Calculated properties

## R-3c RhF3(10-14) on I4/mmm SrO2(001)
r2SCAN+rVV10 with HSE06 band edges results
barrier height for holes going from RhF3 to SrO2: 0.575 eV
barrier height for electrons going from SrO2 to RhF3: -0.927 eV

## Ca2Ni3ZnSi4 [P-4m2]
r2SCAN meta-GGA results
hyperbolic spectral bandwidth Δ(ħω): 0.00 eV
average imaginary part of the interband relative permittivity (800–2500 nm): 30

## SrZrPt2 [P4/mmm]
r2SCAN meta-GGA results
mean atoms-in-molecules (AIM) charge on Sr: 1.32 e
mean atoms-in-molecules (AIM) charge on Zr: 1.84 e
mean atoms-in-molecules (AIM) charge on Pt: -1.58 e

## K2SeBr2F4 [I4/mmm]
r2SCAN meta-GGA results
conduction-band effective mass: 0.47 m_e

## CuAu-I ordered In0.5Ga0.5As, Ga vacancy defect paired with Zn substituting for Ga, chemically ordered alloy
HSE06 hybrid DFT results
remark: Zn_Ga–v_Ga(-1) can rearrange into a lower defect; Zn_Ga–v_Ga can rearrange into a lower defect; shallow levels aren't counted
maximum stable charge: -1 e

## YMgIn2 [P4/mmm]
r2SCAN meta-GGA results
ωp: 5.07 eV
RMS Fermi velocity: 8.98 ×10⁵ m/s
bulk resistivity × electron mean free path: 18.0 ×10⁻¹⁶ Ω m²
lowest free-carrier plasma energy: 5.04 eV
plasma frequency along the direction where it is highest: 5.11 eV
ρλ along the most favorable axis: 17.5 ×10⁻¹⁶ Ω m²

## Rh4Sn3Bi [Pm]
r2SCAN meta-GGA results
bare intraband plasma frequency ħω_p: 4.62 eV
lowest of the three principal unscreened plasma energies: 2.84 eV
lowest plasmon energy: 15.43 eV
localised surface plasmon Q factor (−ε1/ε2) for 633 nm light: 0.08
solar absorptance of an opaque sample: 44 %
daylight transmittance of a 10 nm film: 29 %

## Y2MgGe2 [P4/mbm]
r2SCAN meta-GGA results
formation energy per atom: -0.88 eV/atom

## YRhZn3Cd [R3m]
GGA-PBEsol results
formation energy per atom: -0.38 eV/atom

## C10H12ClN3O [P-1]
r2SCAN+rVV10 results
elastic shear modulus: 5.3 GPa
E-modulus: 14.3 GPa
Poisson's ratio: 0.34
mass density: 1.51 g/cm³
bulk modulus (K): 14.0 GPa
universal anisotropy: 11

## BaPbNb2O6 [Fm-3m], pressure: 7.5 GPa
r2SCAN meta-GGA results
atomic volume: 13.1 Å³/atom

## RbLiCdCl4 [P21/m]
r2SCAN+rVV10 results
nearest-neighbour Li–Cl distance: 2.26 Å
nearest-neighbour Cd–Cl distance: 2.49 Å
nearest-neighbour Rb–Cl distance: 3.13 Å

## RbSeBr3 [P1]
r2SCAN+rVV10 results
atomic volume: 33.5 Å³/atom

## Al3Sc(111) on Mg-ended KMgF3(001) (cubic perovskite structure)
r2SCAN+rVV10 results
interface distance d_int: 2.39 Å

## ordered Mg0.25Hg0.75S [R3m]
HSE06 hybrid DFT results
theoretical minimum direct energy gap: 0.946 eV

## Ru2Pt2PdMn2Ni [C2/m], on the lattice of Fe2Pt2PdMn2Ni
GGA-PBEsol results
net magnetization: 0.67 μB per atom

## LuCmV2O8 [I-4m2]
r2SCAN meta-GGA results
size of the spin moment μS per curium atom with spin-orbit interaction included: 6.20 μB
net spin moment μS from a spin-orbit calculation: 6.83 μB per formula unit

## C3H9Cl4SSb [C2/c]
r2SCAN+rVV10 results
mean atoms-in-molecules (AIM) charge on Sb: 1.68 e
mean atoms-in-molecules (AIM) charge on C: -0.18 e
mean atoms-in-molecules (AIM) charge on H: 0.11 e
mean atoms-in-molecules (AIM) charge on S: 0.39 e
mean atoms-in-molecules (AIM) charge on Cl: -0.63 e

## ordered Hf0.25Zr0.75Al [Cm]
PET-OMAD-S (machine-learned potential) results
wavenumber of the lowest-lying optical phonon at the Brillouin zone centre (negative if imaginary): 32.26 cm^-1

## Cs2GeCl5Br [I4mm]
HSE06 hybrid DFT results
theoretical bandgap: 3.28 eV

## Y6WO12 [R-3]
r2SCAN meta-GGA results
conduction-band Fröhlich electron–phonon coupling constant: 8.27
average ħω_LO: 70 meV

## ordered GeS0.25Se0.5Te0.25 [R3m]
DFT-LDA results
remark: doubtful: it relaxed to a cell whose proportions differ from the given one's by over 8%
conduction-band effective mass: 0.11 m_e

## Ba2GaSbO6 [Fm-3m]
r2SCAN meta-GGA results
nearest-neighbour Sb–O distance: 2.00 Å
nearest-neighbour Ga–O distance: 2.03 Å
nearest-neighbour Ba–O distance: 2.85 Å

## K2GeI2Cl2 [I4/mmm]
r2SCAN + spin-orbit coupling results
electronic band gap at the r2SCAN+SOC level: 1.50 eV

## Ti3InN [Cmcm]
r2SCAN meta-GGA results
formation energy per atom: -1.00 eV/atom

## PbCdSTe [P3m1]
GGA-PBEsol results
wavenumber of the lowest-lying optical phonon at the Brillouin zone centre (negative if imaginary): 12.46 cm^-1

## LaFe2Al5 [Immm]
r2SCAN meta-GGA results
nearest-neighbour Fe–Al distance: 2.35 Å
nearest-neighbour La–Fe distance: 3.20 Å

## Ba2MnO4 [I4/mmm]
r2SCAN+U results
one-dimensional r.m.s. amplitude of vibration of barium atoms at 0 K: 0.034 Å
one-dimensional r.m.s. amplitude of vibration of manganese atoms at 0 K: 0.038 Å
one-dimensional r.m.s. amplitude of vibration of oxygen atoms at 0 K: 0.059 Å

## BaSrCdSb2 [Cmc21]
r2SCAN+rVV10 results
electron density-of-states effective mass: 0.42 m_e
effective density of states at the conduction band edge at room temperature: 6.8e+18 per cm³
energy separation between the two lowest conduction bands: 0.99 eV
hole effective mass mh*: 0.44 m_e
hole DOS mass mdh: 0.63 m_e
effective density of states in the valence band at room temperature: 1.2e+19 per cm³

## platinum triiodide (PtI3) [C2/c], I vacancy defect, Wyckoff site 8f, x = 0.13, y = 0.43, z = 0.14
r2SCAN+rVV10 with HSE06 band edges results
no-phonon line energy for hole trapping by the defect in charge state -1: 0.81 eV
relaxation energy for hole capture in charge state -1: 0.29 eV
mean phonon energy ħω for hole capture at q = -1: 7 meV
lower-bound estimate of the Huang–Rhys parameter S for hole trapping in charge state -1: 41.1
classical barrier ΔEb for non-radiative hole capture in the -1 charge state: 0.23 eV
Eem (radiative h⁺ capture, initial charge -1): 0.52 eV

## SrNiRhSb2 [P4/nmm]
r2SCAN meta-GGA results
number of electrons in occupied 3d states per Ni atom: 9.0
DOS-weighted average of E − EF over occupied Ni 3d states: -1.62 eV
number of electrons in occupied 4d states per Rh atom: 8.6
DOS-weighted average of E − EF over occupied Rh 4d states: -2.64 eV
number of electrons in occupied 5s states per Sb atom: 1.6
DOS-weighted average of E − EF over occupied Sb 5s states: -10.01 eV

## SrHf15O31 [P1]
r2SCAN shifted to the HSE06 gap results
static refractive index n(0): 2.05
electronic dielectric constant: 4.19
n(589 nm): 2.08
optical anisotropy Δn in the long-wavelength limit: 0.055
double refraction for 589 nm light: 0.059
Abbe value: 46